- selenium disulfide (space group C2, No. 5): r2SCAN+rVV10 and r2SCAN (remark: signs depend on the cell's orientation) piezoelectric tensor component e34 0.12 C/m2, piezoelectric tensor component e36 0.00 C/m2
- V5CdK4O15Cl (space group P4, No. 75): r2SCAN (remark: signs depend on the cell's orientation) piezoelectric tensor component e14 0.15 C/m2, piezoelectric tensor component e15 0.29 C/m2, piezoelectric tensor component e31 0.18 C/m2, piezoelectric tensor component e33 0.54 C/m2
- InSe3 (space group P1, No. 1): r2SCAN+rVV10 and r2SCAN (remark: signs depend on the cell's orientation) piezoelectric tensor component e11 0.46 C/m2, piezoelectric tensor component e12 -0.18 C/m2, piezoelectric tensor component e13 -0.17 C/m2, piezoelectric tensor component e14 0.04 C/m2, piezoelectric tensor component e15 -0.05 C/m2, piezoelectric tensor component e16 -0.07 C/m2
- V2ZrSr3O9 (space group C2, No. 5): r2SCAN+U and HSE06 (remark: signs depend on the cell's orientation) piezoelectric tensor component e14 -1.60 C/m2, piezoelectric tensor component e16 -0.98 C/m2, piezoelectric tensor component e21 -0.84 C/m2, piezoelectric tensor component e22 -1.61 C/m2, piezoelectric tensor component e23 -0.83 C/m2, piezoelectric tensor component e25 -0.82 C/m2
- MnGa2TeSe3 (space group P1): r2SCAN+rVV10 and PBEsol+U (remark: signs depend on the cell's orientation) piezoelectric tensor component e21 0.01 C/m2, piezoelectric tensor component e22 0.03 C/m2, piezoelectric tensor component e23 0.01 C/m2, piezoelectric tensor component e24 0.01 C/m2, piezoelectric tensor component e25 -0.04 C/m2, piezoelectric tensor component e26 0.03 C/m2
- SnZn2Se4 (space group I-42m, No. 121): r2SCAN+rVV10 and r2SCAN (remark: signs depend on the cell's orientation) piezoelectric tensor component e14 -0.12 C/m2, piezoelectric tensor component e36 -0.17 C/m2
- NiTiGe half-Heusler: r2SCAN (remark: signs depend on the cell's orientation) piezoelectric tensor component e14 -0.12 C/m2
- Ba5B3O9Br (space group C2221, No. 20): r2SCAN (remark: signs depend on the cell's orientation) piezoelectric tensor component e14 0.04 C/m2, piezoelectric tensor component e25 0.40 C/m2, piezoelectric tensor component e36 -0.14 C/m2
- ZnMgTe2 (space group Pmc21, No. 26): r2SCAN+rVV10 and r2SCAN (remark: signs depend on the cell's orientation) piezoelectric tensor component e15 -0.08 C/m2, piezoelectric tensor component e24 -0.07 C/m2, piezoelectric tensor component e31 -0.07 C/m2, piezoelectric tensor component e32 -0.08 C/m2, piezoelectric tensor component e33 0.08 C/m2
- Ba3Ca3As4P2 (space group P-62m): r2SCAN+rVV10 and r2SCAN (remark: signs depend on the cell's orientation) piezoelectric tensor component e11 -0.26 C/m2
- GaInZnTeSe3 (space group P1, No. 1): r2SCAN+rVV10 and r2SCAN (remark: signs depend on the cell's orientation) piezoelectric tensor component e21 0.03 C/m2, piezoelectric tensor component e22 0.03 C/m2, piezoelectric tensor component e23 0.02 C/m2, piezoelectric tensor component e24 -0.08 C/m2, piezoelectric tensor component e25 -0.13 C/m2, piezoelectric tensor component e26 0.02 C/m2
- BaH2TeO2F4 (space group Pmn21, No. 31): r2SCAN (remark: signs depend on the cell's orientation) piezoelectric tensor component e15 0.18 C/m2, piezoelectric tensor component e24 -0.22 C/m2, piezoelectric tensor component e31 -0.01 C/m2, piezoelectric tensor component e32 -0.38 C/m2, piezoelectric tensor component e33 0.07 C/m2
- hafnium titanate (space group P1, No. 1): r2SCAN (remark: signs depend on the cell's orientation) piezoelectric tensor component e11 -0.10 C/m2, piezoelectric tensor component e12 -0.40 C/m2, piezoelectric tensor component e13 0.04 C/m2, piezoelectric tensor component e14 0.10 C/m2, piezoelectric tensor component e15 -0.08 C/m2, piezoelectric tensor component e16 1.26 C/m2
- SmKGeSe4 (space group P21, No. 4): r2SCAN+rVV10 and r2SCAN (remark: signs depend on the cell's orientation) piezoelectric tensor component e34 -0.03 C/m2, piezoelectric tensor component e36 0.02 C/m2
- In2Se2S (space group I41md, No. 109): r2SCAN+rVV10 and r2SCAN (remark: signs depend on the cell's orientation) piezoelectric tensor component e15 -0.14 C/m2, piezoelectric tensor component e31 -0.16 C/m2, piezoelectric tensor component e33 0.09 C/m2
- C5H12CdCl3N (space group Cc, No. 9): r2SCAN+rVV10 and r2SCAN (remark: signs depend on the cell's orientation) piezoelectric tensor component e11 0.05 C/m2, piezoelectric tensor component e12 0.02 C/m2, piezoelectric tensor component e13 -0.04 C/m2, piezoelectric tensor component e15 0.03 C/m2, piezoelectric tensor component e24 0.02 C/m2, piezoelectric tensor component e26 0.02 C/m2
- PrKP4O12 (space group P21, No. 4): r2SCAN (remark: signs depend on the cell's orientation) piezoelectric tensor component e14 -0.11 C/m2, piezoelectric tensor component e16 0.04 C/m2, piezoelectric tensor component e21 -0.13 C/m2, piezoelectric tensor component e22 -0.33 C/m2, piezoelectric tensor component e23 0.03 C/m2, piezoelectric tensor component e25 -0.12 C/m2